Hole-type charge carriers in α-P₃N₅ [#15] was studied in r²SCAN + spin-orbit coupling, where its thermoelectric power at 600 K and a carrier density of 1e+18 cm⁻³ equals 599 μV K⁻¹, its thermoelectric power at 600 K and a carrier density of 1e+19 cm⁻³ equals 402 μV K⁻¹ and its thermoelectric power at 600 K and a carrier density of 1e+20 cm⁻³ equals 215 μV K⁻¹.
Within r²SCAN + spin-orbit coupling, conduction-band electrons in Sr₂YAlS₅ [#36] is found to have a thermoelectric power at 600 K and a carrier density of 1e+18 cm⁻³ of -526 μV K⁻¹, a thermoelectric power at 600 K and a carrier density of 1e+19 cm⁻³ of -330 μV K⁻¹, a thermoelectric power at 600 K and a carrier density of 1e+20 cm⁻³ of -152 μV K⁻¹ and a thermoelectric power at 600 K and a carrier density of 1e+21 cm⁻³ of -34 μV K⁻¹.
Within HSE06 + spin-orbit coupling, conduction-band electrons in AgMg₂AlTe₄ [#121] is found to have a thermoelectric power at 600 K and a carrier density of 1e+18 cm⁻³ of -362 μV K⁻¹, a thermoelectric power at 600 K and a carrier density of 1e+19 cm⁻³ of -179 μV K⁻¹ and a thermoelectric power at 600 K and a carrier density of 1e+20 cm⁻³ of -95 μV K⁻¹.
Holes in Ca6Sn2NF [Fm-3m] was studied in HSE06 + spin-orbit coupling, where its thermoelectric power at 600 K and a carrier density of 1e+18 cm⁻³ equals 431 μV K⁻¹, its thermoelectric power at 600 K and a carrier density of 1e+19 cm⁻³ equals 258 μV K⁻¹ and its thermoelectric power at 600 K and a carrier density of 1e+20 cm⁻³ equals 114 μV K⁻¹.
Within HSE06 + spin-orbit coupling, conduction-band electrons in Sr₂LaSbO₆ [#14] is found to have a thermoelectric power at 600 K and a carrier density of 1e+18 cm⁻³ of -583 μV K⁻¹, a thermoelectric power at 600 K and a carrier density of 1e+19 cm⁻³ of -387 μV K⁻¹, a thermoelectric power at 600 K and a carrier density of 1e+20 cm⁻³ of -207 μV K⁻¹ and a thermoelectric power at 600 K and a carrier density of 1e+21 cm⁻³ of -88 μV K⁻¹.
Within r²SCAN + spin-orbit coupling, hole-type charge carriers in CaTi₂SnO₆ [#38] is found to have a thermoelectric power at 600 K and a carrier density of 1e+18 cm⁻³ of 653 μV K⁻¹, a thermoelectric power at 600 K and a carrier density of 1e+19 cm⁻³ of 455 μV K⁻¹, a thermoelectric power at 600 K and a carrier density of 1e+20 cm⁻³ of 259 μV K⁻¹ and a thermoelectric power at 600 K and a carrier density of 1e+21 cm⁻³ of 92 μV K⁻¹.
Within HSE06 + spin-orbit coupling, conduction-band electrons in Cs₂Pt₃Se₄ [#69] is found to have a thermoelectric power at 600 K and a carrier density of 1e+18 cm⁻³ of -708 μV K⁻¹, a thermoelectric power at 600 K and a carrier density of 1e+19 cm⁻³ of -510 μV K⁻¹, a thermoelectric power at 600 K and a carrier density of 1e+20 cm⁻³ of -314 μV K⁻¹ and a thermoelectric power at 600 K and a carrier density of 1e+21 cm⁻³ of -124 μV K⁻¹.
Within HSE06 + spin-orbit coupling, conduction-band electrons in YWN₃ [#15] is found to have a thermoelectric power at 600 K and a carrier density of 1e+18 cm⁻³ of -746 μV K⁻¹, a thermoelectric power at 600 K and a carrier density of 1e+19 cm⁻³ of -548 μV K⁻¹, a thermoelectric power at 600 K and a carrier density of 1e+20 cm⁻³ of -350 μV K⁻¹ and a thermoelectric power at 600 K and a carrier density of 1e+21 cm⁻³ of -158 μV K⁻¹.
Within HSE06 + spin-orbit coupling, hole-type charge carriers in N-Nb₂O₅ (remark: The holes are so heavy that they may hop rather than move in bands, which the calculation assumes) is found to have a thermoelectric power at 600 K and a carrier density of 1e+18 cm⁻³ of 758 μV K⁻¹, a thermoelectric power at 600 K and a carrier density of 1e+19 cm⁻³ of 560 μV K⁻¹, a thermoelectric power at 600 K and a carrier density of 1e+20 cm⁻³ of 361 μV K⁻¹ and a thermoelectric power at 600 K and a carrier density of 1e+21 cm⁻³ of 156 μV K⁻¹.
Hole-type charge carriers in BaMg₂Ge₂ [#139] was studied in HSE06 + spin-orbit coupling, where its thermoelectric power at 600 K and a carrier density of 1e+18 cm⁻³ equals -4 μV K⁻¹, its thermoelectric power at 600 K and a carrier density of 1e+19 cm⁻³ equals -4 μV K⁻¹, its thermoelectric power at 600 K and a carrier density of 1e+20 cm⁻³ equals 1 μV K⁻¹ and its thermoelectric power at 600 K and a carrier density of 1e+21 cm⁻³ equals 24 μV K⁻¹.
Hole-type charge carriers in orthorhombic NaClO₄ [#63] was studied in r²SCAN + spin-orbit coupling (remark: The holes are so heavy that they may hop rather than move in bands, which the calculation assumes), where its thermoelectric power at 600 K and a carrier density of 1e+18 cm⁻³ equals 870 μV K⁻¹, its thermoelectric power at 600 K and a carrier density of 1e+19 cm⁻³ equals 672 μV K⁻¹, its thermoelectric power at 600 K and a carrier density of 1e+20 cm⁻³ equals 473 μV K⁻¹ and its thermoelectric power at 600 K and a carrier density of 1e+21 cm⁻³ equals 276 μV K⁻¹.
Conduction-band electrons in Zn₂SiO₄ phase III was studied in r²SCAN + spin-orbit coupling, where its thermoelectric power at 600 K and a carrier density of 1e+18 cm⁻³ equals -458 μV K⁻¹, its thermoelectric power at 600 K and a carrier density of 1e+19 cm⁻³ equals -264 μV K⁻¹ and its thermoelectric power at 600 K and a carrier density of 1e+20 cm⁻³ equals -100 μV K⁻¹.